{"compound": "AgCdAsS4", "space_group": "I-4, No. 82", "method": "r2SCAN meta-GGA", "cell volume (Z = 2) [Å³]": 323.9}
{"compound": "SrV4O10", "space_group": "P-1, No. 2", "method": "r²SCAN+U", "cell volume (Z = 2) [Å³]": 385.5, "volume per atom [Å³]": 12.85}
{"compound": "Zr10Bi3Sb3", "space_group": "P-62m, No. 189", "method": "r2SCAN meta-GGA", "cell volume [Å³]": 371.8, "number of formula units Z": 1}
{"compound": "Ag2CuPS4", "space_group": "I-4, No. 82", "method": "r2SCAN meta-GGA", "cell volume (Z = 2) [Å³]": 318.8}